Simulation summary

* SnAg2Cl6 in R-3, No. 148: PET-MAD-S 1.6+D3(BJ) (machine-learned potential) conventional cell volume (hexagonal axes, 27 atoms) 656.0 Å³
* Sc3InN4 in Pmmn: PET-OMat-S (machine-learned potential) conventional cell volume 190.5 Å³, number of formula units Z 2, volume per atom 11.90 Å³
* Hf3VO8 in P-4m2: MACE-MPA-0 (machine-learned potential) conventional cell volume 130.6 Å³, number of atoms in the cell 12
* CaZnSeTe in R3m: AM05 conventional cell volume (hexagonal axes, Z = 3) 379.5 Å³, volume per atom 31.62 Å³
* WPt3 in Pm-3m: rev-vdW-DF2 conventional cell volume 61.50 Å³, number of atoms in the cell 4
* CdSiCS in P3m1: MACE-MPA-0 (machine-learned potential) conventional cell volume 66.30 Å³, number of formula units Z 1
* ZrYAs in P4/nmm, No. 129: optB88-vdW conventional cell volume 134.8 Å³, number of atoms in the cell 6
* SnInMgP in P4mm, No. 99: BLYP conventional cell volume (4 atoms) 115.6 Å³
* Mo4Se5S3 in Cm: r²SCAN+D3(BJ) conventional cell volume 469.1 Å³, number of formula units Z 2, volume per atom 19.54 Å³
* Co2ZrP2 in P-3m1, No. 164: HSE06 conventional cell volume 68.09 Å³, number of formula units Z 1, volume per atom 13.62 Å³
* Hf2Se3 in Cc, No. 9: r2SCAN conventional cell volume (40 atoms) 903.6 Å³, volume per atom 22.59 Å³
* Cr3V13Ta4B16 in Pmmm, No. 47: r2SCAN conventional cell volume (Z = 1) 358.9 Å³, volume per atom 9.970 Å³